Calculated properties

| Formula | Space group | System | observed | Method | Coefficient of the T-linear term in the electronic heat capacity [mJ/(mol K²)] |
|---|---|---|---|---|---|
| V3Si | Fm-3m | - | V3Si (A15, Pm-3n): Sommerfeld coefficient 58 mJ/(mol K²) (non-transforming cubic sample, normal state in 18-19 T field, low-temperature specific heat) | PBEsol+DMFT | 19.024 |
| Ti7Te | Fm-3m, #225 | at a pressure of 12 GPa | - | PBEsol+DMFT | 26.288 |
| Ta2V3 | Fmmm, #69 | at a pressure of 12 GPa | - | PBEsol+DMFT | 17.805 |
| NbSi2C3(010) surface | Imm2, #44 | 9.7 Å slab | - | PBEsol+DMFT | 3.408 |